Simulation summary

crystal	space group	system	theory	work function [eV]
RuZn4	I4/m	(110) surface, 13.2 Å film	rev-vdW-DF2	3.66
In₆O₁₂Sb	R3̄	(213̄4) face, InO₃ (out of In₄SbO₆) termination above InO (out of InO₃), 2 O (out of InO₃), In₃SbO₃ (out of In₄SbO₆) and InO₃	r2SCAN meta-GGA	6.51
Rh₃Ti₂	I4/mmm	(001) face, 22.4 Å film	DFT (PBEsol)	4.41
CuGe₂La	Cmcm	(001) face, 8.4 Å film	DFT (PBEsol)	3.76
L12 Rh₃Ta	Pm3̄m	(111) face, Rh3Ta termination above Rh3Ta	r2SCAN meta-GGA	4.93
AgCuNi₂Pd₄	P4/mmm	(104) face	r2SCAN meta-GGA	4.74
Au₂GaTe₃	Cc	(010) face, 13.1 Å film	HSE06 hybrid DFT	5.28
YScAl4	F-43m	(110) surface, ending in 2 Al over YScAl2	r2SCAN meta-GGA	4.41